zinc gallium germanide (Zn$_2$GaGe) [Pmma] by r²SCAN (remark: doubtful: it relaxed to a cell whose proportions differ from the given one's by over 8%) => V/N 16.9 A^3/atom
sodium erbium yttrium bromide (Na$_{24}$Er$_7$YBr$_{48}$) [P$\bar{1}$] by r2SCAN+rVV10 => V/N 28.4 A^3/atom
RaZnAm2S5 [I4/mcm] by r²SCAN => V/N 23.5 A^3/atom
Ca1 Ge1 O5 Si1 [C2/c] by PBEsol => V/N 10.8 A^3/atom